We ran PBEsol on hexagonal La<sub>6</sub>In<sub>2</sub>Sb (space group P-62m) and found that its cell volume V is 287.6 Å³, its number of atoms in the cell is 9 and its volume per atom is 31.95 Å³.
When orthorhombic GeF<sub>2</sub> (space group P2<sub>1</sub>2<sub>1</sub>2<sub>1</sub>) is calculated with r²SCAN+rVV10, the cell volume V (12 atoms) is 182.9 Å³.
When cubic La<sub>3</sub>SbS<sub>3</sub> (space group P2<sub>1</sub>3) is calculated with r²SCAN+rVV10, the cell volume V is 733.9 Å³, the number of formula units Z is 4 and the volume per atom is 26.21 Å³.
When rhombohedral In<sub>2</sub>Ga<sub>2</sub>PAs<sub>3</sub> (space group R3m) is calculated with PBEsol, the cell volume V (hexagonal axes) is 593.3 Å³ and the number of atoms in the cell is 24.
When orthorhombic LiGaS<sub>2</sub> is calculated with LDA, the cell volume V is 304.3 Å³ and the number of formula units Z is 4.
We ran PET-OMAD-S (machine-learned potential) on AgInTe2 (space group C2/m) and found that its cell volume V (8 atoms) is 208.9 Å³ and its volume per atom is 26.11 Å³.
We ran PBE on La2LuAlO6 (space group R3) and found that its cell volume V (hexagonal axes, Z = 3) is 425.5 Å³ and its volume per atom is 14.18 Å³.
When BaMgHg2Al2 (space group P-3m1) is calculated with SevenNet-l3i5 (machine-learned potential), the cell volume V (Z = 1) is 155.1 Å³ and the volume per atom is 25.85 Å³.
We ran r²SCAN on cubic Cs<sub>2</sub>PoI<sub>6</sub> (space group Fm-3m) and found that its cell volume V (36 atoms) is 1728 Å³ and its volume per atom is 48.01 Å³.
When trigonal In<sub>2</sub>Ga<sub>2</sub>SSe<sub>3</sub> (space group P3m1) is calculated with r²SCAN+D3(BJ), the cell volume V is 209.3 Å³, the number of atoms in the cell is 8 and the volume per atom is 26.16 Å³.
We ran LDA on orthorhombic GaAl<sub>2</sub>P<sub>3</sub> (space group Imm2) and found that its cell volume V (Z = 2) is 241.0 Å³ and its volume per atom is 20.09 Å³.
When tetragonal TiMo (space group P4/nmm) is calculated with r²SCAN, the cell volume V (Z = 2) is 64.96 Å³ and the volume per atom is 16.24 Å³.
When Rb2AgNbS4 (space group Fddd) is calculated with r²SCAN, the cell volume V is 1930 Å³ and the number of formula units Z is 8.
We ran SevenNet-l3i5 (machine-learned potential) on trigonal Hf<sub>2</sub>Zr<sub>3</sub>N<sub>4</sub> (space group P-3m1) and found that its cell volume V (9 atoms) is 120.3 Å³ and its volume per atom is 13.37 Å³.
When monoclinic CoPtAl<sub>5</sub> (space group Cm) is calculated with PBEsol, the cell volume V (Z = 2) is 199.1 Å³.
We ran PBE on tetragonal Pt<sub>5</sub>InAs (space group P4/mmm) and found that its cell volume V is 117.8 Å³, its number of formula units Z is 1 and its volume per atom is 16.83 Å³.